{"compound": "Pb2MgS3", "space_group": "P-3m1", "method": "mBEEF", "calculated VBM–CBM gap [eV]": 0.91}